{"formula": "La8Ir3Te4S", "sg": "R-3m", "xc": "r2SCAN+rVV10", "unscreened plasma energy of the conduction electrons [eV]": 2.37, "minimum unscreened plasma energy over polarizations [eV]": 2.09, "energy of the lowest plasmon mode [eV]": 11.75, "solar absorptance αs (opaque) [%]": 64, "daylight transmission at 10 nm thickness [%]": 44, "hyperbolic bandwidth [eV]": 0.00}
{"formula": "Mg3In2Al", "sg": "Cmmm", "xc": "r2SCAN meta-GGA", "unscreened plasma energy of the conduction electrons [eV]": 9.04, "minimum unscreened plasma energy over polarizations [eV]": 8.76, "energy of the lowest plasmon mode [eV]": 12.01, "localised surface plasmon Q factor (−ε1/ε2) for 633 nm light": 0.91, "solar absorptance αs (opaque) [%]": 17, "daylight transmission at 10 nm thickness [%]": 11}
{"formula": "CoRuP", "sg": "F-43m", "xc": "r2SCAN meta-GGA", "unscreened plasma energy of the conduction electrons [eV]": 5.12, "energy of the lowest plasmon mode [eV]": 22.19, "localised surface plasmon Q factor (−ε1/ε2) for 633 nm light": 0.26, "solar absorptance αs (opaque) [%]": 36, "daylight transmission at 10 nm thickness [%]": 30, "mean imaginary part of the interband dielectric function from 800 to 2500 nm": 37}
{"formula": "Sc3Mg2Pd3", "sg": "Immm", "xc": "r2SCAN meta-GGA", "unscreened plasma energy of the conduction electrons [eV]": 4.87, "minimum unscreened plasma energy over polarizations [eV]": 4.37, "energy of the lowest plasmon mode [eV]": 11.03, "localised surface plasmon Q factor (−ε1/ε2) for 633 nm light": 0.96, "solar absorptance αs (opaque) [%]": 35, "daylight transmission at 10 nm thickness [%]": 49}